DFT results

DFT (r2SCAN) predicts that La2 Mg3 (P4/mmm, no. 123) has a volume of the conventional unit cell of 299.6 Å³ and a number of atoms in the cell of 10.
DFT (r2SCAN) predicts that Ga1 Sn1 Sr1 Zn2 (Imm2, no. 44) has a cell volume (10 atoms) of 219.8 Å³.
DFT (PBEsol) predicts that ThCu2Sb2 (P-3m1) has a cell volume (5 atoms) of 113.4 Å³.
PET-OMat-S (machine-learned potential) predicts that Ge5 P8 Si1 (Pm, no. 6) has a volume of the unit cell of 325.6 Å³ and a number of formula units Z of 1.
r2SCAN+U predicts that chromium monoxide (C2/m, no. 12) has a volume of the unit cell (4 atoms) of 46.84 Å³.
DFT (PBE) gives Co4 Ge7 Zr4 (I4/mmm, no. 139) a volume of the conventional unit cell of 922.8 Å³, a number of formula units Z of 4 and a volume per atom of 15.38 Å³.
DFT (r2SCAN) predicts that As1 Ca2 Pd4 Sn3 (P-4m2, no. 115) has a unit cell volume of 217.5 Å³, a number of atoms in the cell of 10 and a volume per atom of 21.75 Å³.
SevenNet-0 (machine-learned potential) predicts that Au3 Ir1 (Pm-3m, no. 221) has a cell volume V (Z = 1) of 68.25 Å³ and a volume per atom of 17.06 Å³.
DFT (r2SCAN) predicts that MgAg3 (I4/mmm) has a cell volume V of 139.6 Å³, a number of atoms in the cell of 8 and a volume per atom of 17.45 Å³.
PET-OMAD-S (machine-learned potential) predicts that Si1 Sn1 (Cm, no. 8) has a unit cell volume of 534.0 Å³ and a number of formula units Z of 10.
PBE+D4 predicts that aluminum has a unit cell volume of 63.25 Å³ and a number of atoms in the cell of 4.
HSE06+D3 gives lead bromofluoride (P4/nmm, no. 129) a volume of the unit cell of 129.4 Å³ and a number of atoms in the cell of 6.
DFT (r2SCAN) gives B4 Mo2 Nb1 (Immm, no. 71) a unit-cell volume of 137.6 Å³ and a number of atoms in the cell of 14.
DFT (r2SCAN) gives Ge1 Hf1 O8 Ti2 (Cmmm, no. 65) a volume of the unit cell (24 atoms) of 255.8 Å³.
DFT (LDA) gives Fe1 Li2 Ni3 O8 (R-3m, no. 166) a conventional cell volume (hexagonal axes, Z = 3) of 371.0 Å³ and a volume per atom of 8.833 Å³.
hybrid DFT (HSE06) predicts that Ga1 Lu1 O6 Zn3 (R3m, no. 160) has a unit cell volume (hexagonal axes, 33 atoms) of 397.7 Å³ and a volume per atom of 12.05 Å³.